Simulation summary

Compound; Space group; Theory; Calculated direct gap E_g^dir [eV]
KLiMnBr6; P312; HSE06; 1.43